crystal	symmetry	method	remark	result
PdCo2Si3	P4mm	DFT (LDA)	-	unit-cell volume (12 atoms) 141.7 Å³
scheelite-type strontium tungstate	-	DFT-r2SCAN	-	volume of the conventional unit cell 354.0 Å³; number of formula units Z 4; volume per atom 14.75 Å³
SrRu2GeP	I4mm	DFT-r2SCAN	-	unit-cell volume (Z = 2) 184.6 Å³
titanium ruthenium telluride Ti3RuTe6	R-3, No. 148	DFT-r2SCAN	-	cell volume V (hexagonal axes, 30 atoms) 733.5 Å³
hafnium vanadium oxide HfVO4	I-4m2, No. 119	DFT-PBEsol	-	volume of the conventional unit cell (12 atoms) 146.7 Å³; volume per atom 12.23 Å³
intermetallic BaCaPb	P4/nmm, No. 129	DFT (LDA)	-	volume of the unit cell (6 atoms) 220.9 Å³; volume per atom 36.82 Å³
C20H46N2O2Zn2	P-1, No. 2	r2SCAN+D3(BJ)	doubtful: the cell isn't fully relaxed	cell volume (72 atoms) 581.3 Å³; volume per atom 8.073 Å³
Sc4P3Se	Pm-3m	DFT-r2SCAN	-	unit cell volume 153.2 Å³; number of atoms in the cell 8; volume per atom 19.15 Å³
thorium oxytelluride (ThOTe)	P4/nmm, No. 129	r2SCANh	-	conventional cell volume 146.1 Å³; number of atoms in the cell 6; volume per atom 24.35 Å³
Cs2PdO2	Cmc21	DFT-r2SCAN	-	unit cell volume 416.3 Å³; number of formula units Z 4; volume per atom 20.82 Å³
potassium sodium silver arsenide KNa2Ag3As2	R-3m, No. 166	DFT-r2SCAN	-	unit cell volume (hexagonal axes) 581.0 Å³; number of atoms in the cell 24
scandium copper silver selenide Sc2CuAgSe4	Cm, No. 8	DFT-PBEsol	-	cell volume V 339.2 Å³; number of atoms in the cell 16
gallium bismuth telluride Ga3BiTe2	I4/mmm, No. 139	AM05	-	conventional cell volume 298.5 Å³; number of formula units Z 2
cesium barium iridium hydride CsBaIrH6	F-43m, No. 216	DFT-PBEsol	-	cell volume V (Z = 4) 565.7 Å³; volume per atom 15.71 Å³
Ti2OSe2	P4/mmm	r2SCAN+rVV10	-	cell volume V 109.0 Å³; number of atoms in the cell 5
CaAu3Ga2	Cmmm	DFT-HSE06	-	unit cell volume 235.3 Å³; number of formula units Z 2
ZrTi2Se6	P-3m1	r2SCAN+D3(BJ)	-	conventional cell volume 207.3 Å³; number of formula units Z 1
intermetallic Au6In2Sn	C2/m, No. 12	DFT-r2SCAN	-	unit cell volume 360.6 Å³; number of formula units Z 2
barium iron titanium oxide BaFe2TiO6	R3, No. 146	DFT-PBEsol	-	cell volume V (hexagonal axes, Z = 3) 344.9 Å³
Lu2Pt8GaSb	R3m	DFT-PBEsol	-	cell volume (hexagonal axes, 36 atoms) 634.1 Å³
tantalum tungsten boride TaWB	P4/mbm, No. 127	HISS	-	unit cell volume (12 atoms) 153.3 Å³; volume per atom 12.78 Å³
zirconium titanium gallium carbide Zr4Ti2Ga3C3	C2/c, No. 15	DFT-r2SCAN	-	unit cell volume (48 atoms) 754.1 Å³; volume per atom 15.71 Å³
hibonite (calcium hexaaluminate)	-	DFT-r2SCAN	-	volume of the unit cell 584.3 Å³; number of formula units Z 2; volume per atom 9.130 Å³
magnesium zinc sulfide Mg3ZnS4	P-43m, No. 215	DFT (LDA)	-	unit cell volume 168.1 Å³; number of atoms in the cell 8
Ca2Zn6SiGe	Amm2, No. 38	DFT (LDA)	-	unit-cell volume 339.8 Å³; number of formula units Z 2
Bi5SbTe6	P3m1	SevenNet-0+D3(BJ) (machine-learned potential)	-	volume of the conventional unit cell 398.7 Å³; number of atoms in the cell 12
intermetallic CoCu2Al2	R3m, No. 160	SevenNet-l3i5 (machine-learned potential)	-	volume of the conventional unit cell (hexagonal axes, Z = 3) 193.1 Å³; volume per atom 12.87 Å³
tantalum osmium antimonide TaOsSb	Pnma, No. 62	DFT-r2SCAN	-	unit cell volume (12 atoms) 219.1 Å³
cesium mercury iodide CsHgI3	Pmma, No. 51	r2SCAN+rVV10	-	volume of the unit cell (Z = 2) 440.3 Å³
FeCl2F	C2/c, No. 15	r2SCAN+U	-	unit cell volume 317.8 Å³; number of formula units Z 4
V2WO7	P21/c	r2SCAN+U+rVV10	-	unit cell volume (40 atoms) 427.2 Å³
yttrium gallium nitride YGaN2	R-3m, No. 166	MACE-MPA-0 (machine-learned potential)	-	unit cell volume (hexagonal axes, Z = 3) 146.1 Å³